DFT results

We ran r2SCAN+rVV10 on CuN₂O₆ [P1̄] and found that its total magnetic moment per atom is 0.11 μB/atom.
We ran r2SCAN+rVV10 on LiCaSb [Pnma] and found that its total magnetic moment per atom is 0.00 μB/atom.